Crystal & Space group & System & Method & Result \\
\hline
MgZn3Se4 & P-43m & Sn on Se's site & r2SCAN, against HSE06's band edges & defect's donor level, below the conduction-band bottom 1.54 eV; defect's acceptor level, above the valence-band top 1.81 eV; defect's deepest level, from the nearer band edge 1.09 eV \\
GeSe$_2$ (germanium diselenide) & Fdd2, No. 43 & arsenic substituting for selenium (As$_\text{Se}$) & r2SCAN+rVV10, against HSE06's band edges & defect's donor level, below the conduction-band bottom 1.52 eV; defect's acceptor level, above the valence-band top 1.65 eV; defect's deepest level, from the nearer band edge 0.96 eV; peak of the defect's emission 1.36 eV; defect's classical barrier to capture 1.60 eV \\
alpha-germanium nitride & - & copper substituting for germanium (Cu$_\text{Ge}$) & r2SCAN, against HSE06's band edges & defect's donor level, below the conduction-band bottom 3.23 eV; defect's acceptor level, above the valence-band top 1.38 eV; defect's deepest level, from the nearer band edge 1.45 eV \\
8H-silicon carbide & P6$_3$mc, No. 186 & vanadium substituting for silicon & r2SCAN, against HSE06's band edges & defect's donor level, below the conduction-band bottom 1.13 eV; defect's acceptor level, above the valence-band top 2.29 eV; defect's deepest level, from the nearer band edge 1.13 eV \\
monoclinic Y$_2$MoO$_6$ & - & interstitial tantalum (Ta$_\text{i}$) & r2SCAN, against HSE06's band edges & defect's donor level, below the conduction-band bottom 0.62 eV; defect's deepest level, from the nearer band edge 1.59 eV \\
rock-salt magnesium oxide & - & interstitial carbon (C$_\text{i}$) & r2SCAN, against HSE06's band edges & defect's donor level, below the conduction-band bottom 3.62 eV; defect's acceptor level, above the valence-band top 5.33 eV; defect's deepest level, from the nearer band edge 2.93 eV \\
Ag2CdSnSe2S2 & C2 & Bi on S's site & r2SCAN+rVV10, against HSE06's band edges & defect's donor level, below the conduction-band bottom 0.32 eV; defect's deepest level, from the nearer band edge 0.32 eV \\
Zn2TiO4 & Imma & interstitial H & r2SCAN, against HSE06's band edges & defect's donor level, below the conduction-band bottom 0.37 eV; defect's deepest level, from the nearer band edge 0.37 eV; formation energy of interstitial H⁺ at the valence-band top -1.18 eV \\